{"formula": "Br₆SbTl₃", "sg": "#84", "xc": "r2SCAN shifted to the HSE06 gap+SOC", "calculated E_onset − Eg [eV]": 0.20, "lowest photon energy with direct absorption coefficient α_dir ≥ 10 μm⁻¹ [eV]": 2.80, "optical absorption coefficient for vertical transitions at a wavelength of 589 nm [per μm]": 0.00, "ideal PCE at 0.5 μm absorber thickness (direct transitions only) [%]": 11.4}
{"formula": "K₄O₄Pt", "sg": "#12", "xc": "r2SCAN shifted to the HSE06 gap", "calculated E_onset − Eg [eV]": 0.01, "lowest photon energy with direct absorption coefficient α_dir ≥ 10 μm⁻¹ [eV]": 1.59, "optical absorption coefficient for vertical transitions at a wavelength of 589 nm [per μm]": 1.9, "ideal PCE at 0.5 μm absorber thickness (direct transitions only) [%]": 23.1}
{"formula": "As₃BiLa₂", "sg": "#44", "xc": "r2SCAN+rVV10 shifted to the HSE06 gap", "calculated E_onset − Eg [eV]": 0.33, "optical absorption coefficient for vertical transitions at a wavelength of 589 nm [per μm]": 55, "ideal PCE at 0.5 μm absorber thickness (direct transitions only) [%]": 4.5}
{"formula": "C₁₃H₈BrNO₃S", "sg": "#2", "xc": "r2SCAN+rVV10 shifted to the HSE06 gap", "calculated E_onset − Eg [eV]": 0.03, "lowest photon energy with direct absorption coefficient α_dir ≥ 10 μm⁻¹ [eV]": 2.69, "optical absorption coefficient for vertical transitions at a wavelength of 589 nm [per μm]": 0.00, "ideal PCE at 0.5 μm absorber thickness (direct transitions only) [%]": 10.2}